| Crystal | Symmetry | Case | Theory | Result |
|---|---|---|---|---|
| SrLaPd4In2 | P-6m2 | - | DFT (r2SCAN) | plasma frequency along the a axis 5.6 eV; ω_p (E ∥ c) 3.4 eV |
| rhombohedral Au2AgIn2Sn | R3m | - | DFT-PBEsol | volume 22 Å³/atom |
| monoclinic LaY7O12 | C2/c | Mg-for-La substitution | r2SCAN with HSE06 band edges | unpaired-electron count n_unp at a net charge of +1 0.00; unpaired-electron count n_unp at a net charge of 0 1; unpaired-electron count n_unp at a net charge of -1 0.00 |
| orthorhombic Cu2InTe3 | Imm2 | - | r2SCAN+rVV10 | resistivity–mean free path product along the worst axis 32.2 ×10⁻¹⁶ Ω m² |
| orthorhombic Sc3GaN4 | Cmmm | - | DFT (r2SCAN) | density 4.95 g/cm³; decomposition energy (negative if stable) 167 meV/atom; cohesive energy per atom 5.89 eV/atom |
| orthorhombic ZnHg3S2Se2 | Fmm2 | - | DFT-PBEsol | wavenumber of the lowest-lying optical phonon at the Brillouin zone centre (negative if imaginary) 24.61 1/cm |
| orthorhombic Ta2NiIrP2 | Pmn21 | SL with (m, n) = (2, 2) | DFT-PBEsol | enthalpy of formation -0.8 eV/atom |
| tetragonal ZnTlAlS4 | I-4 | - | DFT-PBEsol | wavenumber of the lowest-lying optical phonon at the Brillouin zone centre (negative if imaginary) 73.92 1/cm |
| rhombohedral barium fluorogermanate | R-3m | using the BaSiF6 cell parameters | HSE06+BSE | binding energy of the first direct exciton 2.217 eV; optical gap (lowest bright exciton) 7.361 eV; index of refraction n at a wavelength of 589 nm accounting for electron-hole attraction 1.581 |
| tetragonal Y3Co2Cu | P4/mmm | - | DFT (r2SCAN) | volume dependence of the magnetic moment, ∂ln m/∂ln V 1.18; bulk modulus 74.1 GPa |
| cubic TaMnFeGe | F-43m | - | DFT (r2SCAN) | m_e* 0.55 m_e |
| La4Sb3As | Cmmm | - | r2SCAN+rVV10 | bulk modulus 60 GPa |